First-principles data

| Formula | Symmetry | System | Method | Result |
|---|---|---|---|---|
| BaPdPtGa5 | No. 44 | - | r²SCAN | field gradient Vzz (Ba) 9.31 ×10²¹ V/m²; field gradient's asymmetry (Ba) 0.20; quadrupole coupling size (Ba) 53.1 MHz; highest NQR line (Ba) 26.7 MHz |
| La2Ag5Zn3 | No. 72 | - | r²SCAN | volume 20.9 Å³ per atom |
| Zr2CoZn16 | No. 160 | - | r²SCAN | site moments (Co) 1.67 μB |
| WO(P2O7) | No. 62 | n-type conduction | HSE06 + spin-orbit coupling | highest power factor over relaxation time (300 K) 31 ×10¹⁰ W/(m K² s); highest power factor over relaxation time (600 K) 46 ×10¹⁰ W/(m K² s); highest power factor over relaxation time (900 K) 53 ×10¹⁰ W/(m K² s) |
| SrPdGaSn | No. 160 | - | r²SCAN | unscreened plasma energy of free electrons 4.69 eV; least unscreened plasma energy over polarisations 3.52 eV; lowest plasmon 12.30 eV; plasmonic quality −ε1/ε2 at 633 nm 0.51; sunlight absorbed by an opaque piece 45 %; daylight through a 10 nm film 43 % |
| SbB3O6 | No. 5 | - | r²SCAN | electron Frohlich coupling 2.75; electron polaron binding 197 meV; electron polaron mass 1.6 m_e; hole Frohlich coupling 5.31; hole polaron binding 389 meV; mean longitudinal polar phonon 69 meV |
| MoSi3 | I4/mmm | - | r²SCAN | volume 15.3 Å³ per atom |
| yellow-phase CsSnI3 | Pnma | - | HSE06 | electronic permittivity 4.73; refractive index 2.17; birefringence 0.175; reflectance below the gap 0.137; electronic polarisability 28.7 Å³ per formula unit |